Compound & Space group & Functional & p-type doping limit relative to the valence band maximum [eV] & n-type doping limit (E_CBM − EF) [eV] \\
\hline
magnesium boron nitride (Mg3BN3) & P4/mmm, tetragonal & the study of doping limits (r2SCAN, against HSE06's band edges) & 0.10 & -0.79 \\